| Compound | Symmetry | Functional | Result |
|---|---|---|---|
| PtMoNb$_{2}$ | P4/mmm | HSE06 | volume of the conventional unit cell 66.00 Å³; number of atoms in the cell 4 |
| Li2ZnGe | F-43m | LDA | volume of the conventional unit cell (16 atoms) 213.4 Å³; volume per atom 13.34 Å³ |
| wurtzite beryllium telluride | - | PET-MAD-S 1.6 (machine-learned potential) | volume of the conventional unit cell 90.95 Å³; number of formula units Z 2 |
| Al$_{2}$MnV | P4/mmm | PBEsol | volume of the conventional unit cell 53.39 Å³; number of atoms in the cell 4 |
| Au$_{3}$FeZr$_{2}$ | R$\bar{3}$m | PET-OMat-S (machine-learned potential) | volume of the conventional unit cell (hexagonal axes, 18 atoms) 324.9 Å³ |
| WTl$_{4}$O$_{5}$ | I$\bar{4}$ | r2SCAN | volume of the conventional unit cell 453.0 Å³; number of atoms in the cell 20 |
| SnTi$_{2}$ZrS$_{8}$ | P3m1 | r²SCAN+rVV10 | volume of the conventional unit cell (12 atoms) 257.3 Å³ |
| Au$_{2}$BaS$_{2}$ | I4$_{1}$/amd | r2SCAN | volume of the conventional unit cell 541.6 Å³; number of atoms in the cell 20; volume per atom 27.08 Å³ |
| AgMn$_{2}$Ti$_{3}$ | P4/mmm | r2SCAN | volume of the conventional unit cell (6 atoms) 86.76 Å³ |
| SnGe$_{3}$Pb$_{10}$ | R3m | PBEsol | volume of the conventional unit cell (hexagonal axes) 1530 Å³; number of formula units Z 3; volume per atom 36.42 Å³ |
| AuTlBr$_{2}$ | I4/mcm | r²SCAN+rVV10 | volume of the conventional unit cell 484.8 Å³; number of atoms in the cell 16 |
| Al$_{3}$GaN$_{3}$P | Amm2 | r²SCAN+D3(BJ) | volume of the conventional unit cell (Z = 2) 204.0 Å³ |
| PtMnTeO$_{6}$ | P$\bar{3}$1c | r²SCAN+U | volume of the conventional unit cell (18 atoms) 213.3 Å³ |
| Se (elemental selenium) | P3$_{1}$21 | vdW-DF2 | volume of the conventional unit cell (3 atoms) 93.06 Å³ |
| TaCuO$_{3}$ | R$\bar{3}$c | r²SCAN+rVV10 | volume of the conventional unit cell (hexagonal axes, Z = 6) 327.6 Å³ |
| Zn$_{2}$CdSSe$_{2}$ | Cm | PBE | volume of the conventional unit cell (12 atoms) 290.5 Å³; volume per atom 24.21 Å³ |
| cubic BaSnO3 | Pm-3m | TPSS | volume of the conventional unit cell (5 atoms) 71.87 Å³ |
| Cu$_{4}$ZnCaO$_{6}$ | Pmm2 | MACE-MPA-0 (machine-learned potential) | volume of the conventional unit cell (Z = 1) 139.7 Å³; volume per atom 11.64 Å³ |
| Ir$_{4}$Co$_{4}$RhHf$_{3}$ | P2/m | PET-OMat-S (machine-learned potential) | volume of the conventional unit cell 172.5 Å³; number of atoms in the cell 12 |
| VCo2Ge | I4/mmm | HSE12s | volume of the conventional unit cell 98.57 Å³; number of formula units Z 2 |
| CsLiHgS2 | I-4m2 | PBEsol | volume of the conventional unit cell (Z = 2) 249.3 Å³; volume per atom 24.93 Å³ |
| Nb$_{3}$Sb$_{2}$Te$_{5}$ | I$\bar{4}$3m | r²SCAN+rVV10 | volume of the conventional unit cell (Z = 4) 959.6 Å³ |
| V$_{4}$O$_{5}$F$_{7}$ | P1 | r²SCAN+U | volume of the conventional unit cell 197.4 Å³; number of atoms in the cell 16 |
| MgCd2S2Se | P3m1 | PBE | volume of the conventional unit cell (Z = 1) 157.8 Å³ |
| VIrAl2 | P4/mmm | SCAN | volume of the conventional unit cell (Z = 1) 54.89 Å³ |
| B$_{2}$Te$_{5}$ | I4/m | RPBE | volume of the conventional unit cell 428.7 Å³; number of formula units Z 2 |
| NpLi$_{3}$S$_{4}$ | Fmmm | SevenNet-l3i5 (machine-learned potential) | volume of the conventional unit cell (64 atoms) 1175 Å³ |
| CuAgAl2Te4 | P1, no. 1 | r2SCAN | volume of the conventional unit cell (Z = 2) 466.7 Å³ |
| Tc$_{3}$Ta$_{2}$Ti$_{3}$ | P4mm | r²SCAN+rVV10 | volume of the conventional unit cell (Z = 1) 124.6 Å³ |
| CoCl$_{2}$ (cobaltous chloride) | Pnnm | r²SCAN+rVV10 | volume of the conventional unit cell (6 atoms) 116.1 Å³ |
| Al$_{3}$InSbAs$_{3}$ | P3m1 | N12 | volume of the conventional unit cell (8 atoms) 201.3 Å³ |
| BiAuSrBa | F$\bar{4}$3m | r2SCAN | volume of the conventional unit cell (16 atoms) 545.0 Å³; volume per atom 34.06 Å³ |